First-principles data

HSE06 with spin–orbit coupling predicts that electron transport in K3MoO7P in #12 (remark: The electrons are so heavy that they may hop rather than move in bands, which the calculation assumes) has a maximum power factor divided by relaxation time at 300 K of 6.1 ×10¹⁰ W/(m K² s), a maximum power factor divided by relaxation time at 600 K of 6.7 ×10¹⁰ W/(m K² s) and a maximum power factor divided by relaxation time at 900 K of 5.9 ×10¹⁰ W/(m K² s).

HSE06 with spin–orbit coupling gives electron transport in ordered Mg0.25Cd0.75O in #215 a maximum power factor divided by relaxation time at 300 K of 2.0 ×10¹⁰ W/(m K² s), a maximum power factor divided by relaxation time at 600 K of 5.5 ×10¹⁰ W/(m K² s) and a maximum power factor divided by relaxation time at 900 K of 10 ×10¹⁰ W/(m K² s).

r2SCAN with spin–orbit coupling gives positive charge carriers (holes) in Ba3O6W in #2 a maximum power factor divided by relaxation time at 300 K of 9.5 ×10¹⁰ W/(m K² s), a maximum power factor divided by relaxation time at 600 K of 9.8 ×10¹⁰ W/(m K² s) and a maximum power factor divided by relaxation time at 900 K of 10 ×10¹⁰ W/(m K² s).

HSE06 with spin–orbit coupling gives positive charge carriers (holes) in B2F8Mg in #12 (remark: The holes are so heavy that they may hop rather than move in bands, which the calculation assumes) a maximum power factor divided by relaxation time at 300 K of 11 ×10¹⁰ W/(m K² s), a maximum power factor divided by relaxation time at 600 K of 12 ×10¹⁰ W/(m K² s) and a maximum power factor divided by relaxation time at 900 K of 13 ×10¹⁰ W/(m K² s).

r2SCAN with spin–orbit coupling predicts that electron transport in O8Pb2Ti3 in #12 has a maximum power factor divided by relaxation time at 300 K of 5.8 ×10¹⁰ W/(m K² s), a maximum power factor divided by relaxation time at 600 K of 16 ×10¹⁰ W/(m K² s) and a maximum power factor divided by relaxation time at 900 K of 23 ×10¹⁰ W/(m K² s).

r2SCAN with spin–orbit coupling gives positive charge carriers (holes) in C2H3CuN4 in #14 a maximum power factor divided by relaxation time at 300 K of 14 ×10¹⁰ W/(m K² s), a maximum power factor divided by relaxation time at 600 K of 16 ×10¹⁰ W/(m K² s) and a maximum power factor divided by relaxation time at 900 K of 15 ×10¹⁰ W/(m K² s).

r2SCAN with spin–orbit coupling gives positive charge carriers (holes) in GaMgO4Rh in #74 (remark: The undoped crystal's own electrons and holes change the coefficient by 10 μV/K or more up to 10¹⁸ per cm³ at 900 K, and the second set's often at heavier doping and lower temperature too. Those values hang on the gap, and on giving electrons and holes the same relaxation time. r2SCAN usually makes a gap too narrow. HSE06 gives these bands a gap of 2.60 eV) a maximum power factor divided by relaxation time at 300 K of 5.6 ×10¹⁰ W/(m K² s), a maximum power factor divided by relaxation time at 600 K of 15 ×10¹⁰ W/(m K² s) and a maximum power factor divided by relaxation time at 900 K of 23 ×10¹⁰ W/(m K² s).

r2SCAN with spin–orbit coupling gives electrons in CaBi6V4O20 in P-1 (remark: The electrons are so heavy that they may hop rather than move in bands, which the calculation assumes) a maximum power factor divided by relaxation time at 300 K of 5.2 ×10¹⁰ W/(m K² s), a maximum power factor divided by relaxation time at 600 K of 4.5 ×10¹⁰ W/(m K² s) and a maximum power factor divided by relaxation time at 900 K of 4.5 ×10¹⁰ W/(m K² s).

HSE06 with spin–orbit coupling gives electron transport in AlGaInSb3 in #44 a maximum power factor divided by relaxation time at 300 K of 14 ×10¹⁰ W/(m K² s), a maximum power factor divided by relaxation time at 600 K of 34 ×10¹⁰ W/(m K² s) and a maximum power factor divided by relaxation time at 900 K of 58 ×10¹⁰ W/(m K² s).

r2SCAN with spin–orbit coupling gives electron transport in AlScSe3 in #40 a peak relaxation-time-normalized power factor at 300 K with S at least 100 μV K⁻¹ in absolute value of 12 ×10¹⁰ W/(m K² s).

HSE06 with spin–orbit coupling gives positive charge carriers (holes) in BaO5Ti2 in #5 a maximum power factor divided by relaxation time at 300 K of 6.1 ×10¹⁰ W/(m K² s), a maximum power factor divided by relaxation time at 600 K of 9.2 ×10¹⁰ W/(m K² s) and a maximum power factor divided by relaxation time at 900 K of 13 ×10¹⁰ W/(m K² s).

HSE06 with spin–orbit coupling predicts that positive charge carriers (holes) in AlCaN3Si in #4 has a maximum power factor divided by relaxation time at 300 K of 11 ×10¹⁰ W/(m K² s), a maximum power factor divided by relaxation time at 600 K of 24 ×10¹⁰ W/(m K² s) and a maximum power factor divided by relaxation time at 900 K of 35 ×10¹⁰ W/(m K² s).

r2SCAN with spin–orbit coupling predicts that positive charge carriers (holes) in AlF9Sc2 in #164 has a maximum power factor divided by relaxation time at 300 K of 34 ×10¹⁰ W/(m K² s), a maximum power factor divided by relaxation time at 600 K of 44 ×10¹⁰ W/(m K² s) and a maximum power factor divided by relaxation time at 900 K of 48 ×10¹⁰ W/(m K² s).

HSE06 with spin–orbit coupling predicts that electrons in Zn3GaB6PO12 in R3m has a maximum power factor divided by relaxation time at 300 K of 3.1 ×10¹⁰ W/(m K² s), a maximum power factor divided by relaxation time at 600 K of 8.3 ×10¹⁰ W/(m K² s) and a maximum power factor divided by relaxation time at 900 K of 16 ×10¹⁰ W/(m K² s).

HSE06 with spin–orbit coupling gives electron transport in As2Se3 in #164 a maximum power factor divided by relaxation time at 300 K of 13 ×10¹⁰ W/(m K² s).

r2SCAN with spin–orbit coupling gives positive charge carriers (holes) in ordered Sn0.5Ge0.5Te in #160 (remark: The undoped crystal's own electrons and holes change the coefficient by 10 μV/K or more up to 10¹⁹ per cm³ at 300 K, up to 10²⁰ at 600 K and up to 10²⁰ at 900 K, and the second set's often at heavier doping and lower temperature too. Those values, of which some even have their sign reversed, hang on the overlap, and on giving electrons and holes the same relaxation time. r2SCAN can close a real gap. HSE06 gives these bands a gap of 0.05 eV) a maximum power factor divided by relaxation time at 300 K of 4.0 ×10¹⁰ W/(m K² s), a maximum power factor divided by relaxation time at 600 K of 12 ×10¹⁰ W/(m K² s) and a maximum power factor divided by relaxation time at 900 K of 18 ×10¹⁰ W/(m K² s).

r2SCAN with spin–orbit coupling gives electron transport in AsGa3Se2Te in #8 (remark: The undoped crystal's own electrons and holes change the coefficient by 10 μV/K or more up to 10¹⁸ per cm³ at 600 K and up to 10¹⁸ at 900 K, and the second set's often at heavier doping and lower temperature too. Those values hang on the gap, and on giving electrons and holes the same relaxation time. r2SCAN usually makes a gap too narrow. HSE06 gives these bands a gap of 0.85 eV) a peak relaxation-time-normalized power factor at 300 K with S at least 100 μV K⁻¹ in absolute value of 1.4 ×10¹⁰ W/(m K² s), a peak relaxation-time-normalized power factor at 600 K with S at least 100 μV K⁻¹ in absolute value of 4.5 ×10¹⁰ W/(m K² s) and a peak relaxation-time-normalized power factor at 900 K with S at least 100 μV K⁻¹ in absolute value of 17 ×10¹⁰ W/(m K² s).

r2SCAN with spin–orbit coupling gives positive charge carriers (holes) in BeHg3Te4 in #215 (remark: The undoped crystal's own electrons and holes change the coefficient by 10 μV/K or more up to 10¹⁹ per cm³ at 600 K and up to 10¹⁹ at 900 K, and the second set's often at heavier doping and lower temperature too. Those values, of which some even have their sign reversed, hang on the gap, and on giving electrons and holes the same relaxation time. r2SCAN usually makes a gap too narrow. HSE06 gives these bands a gap of 0.63 eV) a peak relaxation-time-normalized power factor at 600 K with S at least 100 μV K⁻¹ in absolute value of 18 ×10¹⁰ W/(m K² s).

HSE06 with spin–orbit coupling predicts that positive charge carriers (holes) in tetragonal FOY in #129 has a maximum power factor divided by relaxation time at 300 K of 53 ×10¹⁰ W/(m K² s), a maximum power factor divided by relaxation time at 600 K of 89 ×10¹⁰ W/(m K² s) and a maximum power factor divided by relaxation time at 900 K of 110 ×10¹⁰ W/(m K² s).

r2SCAN with spin–orbit coupling gives holes in columbite-type MgV2O6 in Pbcn a maximum power factor divided by relaxation time at 300 K of 9.5 ×10¹⁰ W/(m K² s), a maximum power factor divided by relaxation time at 600 K of 17 ×10¹⁰ W/(m K² s) and a maximum power factor divided by relaxation time at 900 K of 19 ×10¹⁰ W/(m K² s).

r2SCAN with spin–orbit coupling predicts that positive charge carriers (holes) in B10Ba2H2Na2O19 in #5 (remark: The holes are so heavy that they may hop rather than move in bands, which the calculation assumes) has a maximum power factor divided by relaxation time at 300 K of 3.0 ×10¹⁰ W/(m K² s), a maximum power factor divided by relaxation time at 600 K of 2.1 ×10¹⁰ W/(m K² s) and a maximum power factor divided by relaxation time at 900 K of 1.8 ×10¹⁰ W/(m K² s).

r2SCAN with spin–orbit coupling gives electron transport in La2O5Sr2 in #64 a maximum power factor divided by relaxation time at 300 K of 6.7 ×10¹⁰ W/(m K² s), a maximum power factor divided by relaxation time at 600 K of 16 ×10¹⁰ W/(m K² s) and a maximum power factor divided by relaxation time at 900 K of 22 ×10¹⁰ W/(m K² s).

r2SCAN with spin–orbit coupling gives electron transport in N3Sc2Y in #164 (remark: The undoped crystal's own electrons and holes change the coefficient by 10 μV/K or more up to 10¹⁹ per cm³ at 600 K and up to 10¹⁹ at 900 K, and the second set's often at heavier doping and lower temperature too. Those values hang on the gap, and on giving electrons and holes the same relaxation time. r2SCAN usually makes a gap too narrow. HSE06 gives these bands a gap of 0.90 eV) a maximum power factor divided by relaxation time at 300 K of 9.9 ×10¹⁰ W/(m K² s), a maximum power factor divided by relaxation time at 600 K of 27 ×10¹⁰ W/(m K² s) and a maximum power factor divided by relaxation time at 900 K of 47 ×10¹⁰ W/(m K² s).

HSE06 with spin–orbit coupling gives positive charge carriers (holes) in P2S6Sn in #146 a maximum power factor divided by relaxation time at 300 K of 19 ×10¹⁰ W/(m K² s), a maximum power factor divided by relaxation time at 600 K of 43 ×10¹⁰ W/(m K² s) and a maximum power factor divided by relaxation time at 900 K of 53 ×10¹⁰ W/(m K² s).